Calculated properties

- BaLaNb₂O₆ in P4/mmm, No. 123: DFT (PBEsol) density 6.98 g/cm³, energy above competing phases 110 meV/atom, states at Fermi level 0.35 per eV per atom
- ScGaSe2O6F2 in Pm: r2SCAN+D3(BJ)-ATM (remark: doubtful: it includes the strain energy of another functional's geometry) energy of formation -2.00 eV/atom
- RhPt₆Al in P4/mmm, No. 123: r2SCAN meta-GGA theoretical band gap with spin-orbit coupling 0.00 eV
- double perovskite NaBa₂IO₆: r2SCAN+rVV10 theoretical band gap 3.34 eV
- Ru(0001) on ReB2(10−10) (rhenium diboride structure): r2SCAN+rVV10 work of separation 5.20 J/m², work of adhesion (at most twice the metal's surface energy) 5.20 J/m², contact angle 53 degrees, spacing 1.91 Å
- AgCuHgSiSe4 in I-4, at 300 K: r2SCAN meta-GGA cubic forces at classical thermal displacements percent of harmonic 23, four phonon percent of heat carrying phonons scattering 32, tunnelling percent of conductivity 17
- BaSiN2 in Cmce, S on N's site, site 8f at 0 0.1 0.42, in the growth that favours it most: r2SCAN with HSE06 band edges (remark: further charges may be stable) formation energy with Fermi level at valence band top (charge -1) 7.86 eV
- CaTi₄N₆ in C2/m, No. 12: r2SCAN meta-GGA volume 11.0 Å³/atom
- Mg₂Ni₃As in R3̄m, No. 166: HSE06 hybrid DFT (remark: without LO-TO splitting) top optical phonon 354 cm-1
- Sr₅N₂S₂ in C2/m, No. 12: r2SCAN+rVV10 nearest neighbours (Sr–N) 2.49 Å, nearest neighbours (Sr–S) 2.95 Å
- Sr₅(BO₃)₃Cl in C222₁, No. 20: HSE06 hybrid DFT electronic permittivity 2.85, refractive index 1.69, birefringence 0.023, reflectance below the gap 0.065, electronic polarisability 24.0 Å³ per formula unit
- Ac₆MnGe₂S₁₄ in P3, No. 143: r2SCAN+rVV10 volume 25.4 Å³/atom
- K₂MnU₃O₁₁ in R3̄c, No. 167: HSE06 hybrid DFT electronic permittivity 4.28, refractive index 2.07, birefringence 0.160, reflectance below the gap 0.121, electronic polarisability 31.1 Å³ per formula unit
- In₄AlBi₃Sb₂ in C2, No. 5: DFT (PBEsol) energy of formation 0.01 eV/atom
- MgNi₂RuC in P4/mmm, No. 123: r2SCAN meta-GGA interband ε2 (0.5 eV) 78, interband ε2 (0.75 eV) 37, interband ε2 (1 eV) 25, interband ε2 (1.25 eV) 37, interband ε2 (1.5 eV) 36, interband ε2 (2 eV) 21
- NaYO₂ in C2/c, No. 15, 300 K: r2SCAN meta-GGA median free path (heat carriers) 34 nm, median speed (heat carriers) 3.6 km/s, median lifetime (heat carriers) 9.2 ps
- K2TcO4 in C2/m: HSE06 hybrid DFT theoretical band gap 1.96 eV
- W2C in P-31m, (10-10) surface, ending in W2C over W2C: r2SCAN meta-GGA mean surface energy 3.33 J/m², mean tensile surface stress averaged over directions 1.6 N/m
- YAu₄Si₂ in Cmmm, No. 65: r2SCAN meta-GGA field gradient Vzz (Y) -2.65 ×10²¹ V/m², field gradient's asymmetry (Y) 0.09
- ZnAl₁₄Si in Amm2, No. 38: r2SCAN meta-GGA bulk modulus 90 GPa
- Rb3(CO3)F in R-3c: HSE06 hybrid DFT electronic permittivity 2.23, refractive index 1.49, birefringence 0.076, reflectance below the gap 0.039, electronic polarisability 10.4 Å³ per formula unit
- TiCo2Al2 in R3m, (11-20) surface, 5.5 Å film: r2SCAN meta-GGA (remark: doubtful: it includes the strain energy of another functional's geometry) surface energy 1.64 J/m2
- HgZn3Te4 in Pmn21, Zn vacancy, site 2a at 0 0.83 0.5, in the growth that favours it most: r2SCAN+rVV10 with HSE06 band edges formation energy with Fermi level at valence band top (charge +2) 1.96 eV, formation energy with Fermi level at valence band top (charge +1) 1.46 eV, formation energy with Fermi level at valence band top (charge 0) 1.20 eV, formation energy with Fermi level at valence band top (charge -1) 1.70 eV, formation energy with Fermi level at valence band top (charge -2) 1.99 eV
- Ca4RhAu2 in R-3m: r2SCAN meta-GGA reflectance (450 nm) 67 %, reflectance (550 nm) 66 %, reflectance (633 nm) 62 %, reflectance (650 nm) 61 %
- NiCu₃ in Pmm2, No. 25, with the lattice vectors of AuCu₃: OFR2 density of states within about 0.2 eV of the Fermi level 0.646 states/eV per atom, mean Fermi velocity 3.973 10⁵ m/s
- MgAu₂AgAl₂ in P3̄m1, No. 164: OFR2 energy of formation -0.37 eV/atom
- Sc₆BiP₂S₃ in C2/m, No. 12: r2SCAN meta-GGA resistivity times mean free path along worst axis 40.0 ×10⁻¹⁶ Ω m²
- GeSe₂ in Fdd2, No. 43, V_{Ge} (q = 0) center, Wyck. 16b, frac. coords. 0.12 0.14 -0.02, Ge-rich environment: r2SCAN+rVV10 defect formation energy 1.64 eV
- Mg₃RhAg in Cmcm, No. 63: r2SCAN meta-GGA width of hyperbolic range 0.00 eV, mean interband ε2 from 800 to 2500 nm 32
- CsCl-type LaSb in Pm-3m: DFT-LDA density of states within about 0.2 eV of the Fermi level 0.849 states/eV per atom, mean Fermi velocity 3.244 10⁵ m/s
- Ba0.5Ca0.5Zr0.25Sn0.75O3/PbTi0.5Zr0.5O3 interface on a (001) PbTi0.5Zr0.5O3 substrate: a dielectric-dependent hybrid with spin–orbit coupling (remark: this method failed a lab check: barrier for electrons) electron barrier from the first layer into the second -0.468 eV
- Rb₂ReBr₂Cl₄ in I4/mmm, No. 139: r2SCAN+rVV10 electrons per atom (filled shells, Rb 4p) 6.0, band centre from the valence band top (filled shells, Rb 4p) -9.80 eV, electrons per atom (filled shells, Re 5d) 5.0, band centre from the valence band top (filled shells, Re 5d) -2.97 eV, electrons per atom (filled shells, Br 4p) 5.4, band centre from the valence band top (filled shells, Br 4p) -2.24 eV